Q: What does r²SCAN give for the rubidium silver fluoride RbAgF4 (I4/mcm)?
A: The total spin moment is 0.00 μB per formula unit.

Task: estimate the r2SCAN+U result for CoRbSbF6 (P3).
Answer: total spin moment 3.00 μB per formula unit

Task: estimate the r2SCAN+rVV10 result for Sr8SiBi2Te3 (C2).
Answer: total spin moment 0.00 μB per formula unit

Q: What does r²SCAN give for the cesium zinc phosphide CsZnP (P63/mmc)?
A: The total spin moment is 0.00 μB per formula unit.